Computed values

With r2SCAN, we obtain for CsAg (space group No. 225) a magnetic moment of 0.00 μB per formula unit.
With rev-vdW-DF2, we obtain for InCrBr3 (space group No. 14) (remark: other calculations of this phase find no net moment) a magnetic moment of 4.0 μB per formula unit.